DFT results

formula & symmetry & method & result \\
\hline
HfPtTe4 & P2/m & PBE+D3(BJ) & unit cell volume 161.8 Å³; number of atoms in the cell 6 \\
NaSbTe$_{2}$ & R3m & GGA-PBEsol & unit cell volume (hexagonal axes) 377.0 Å³; number of atoms in the cell 12 \\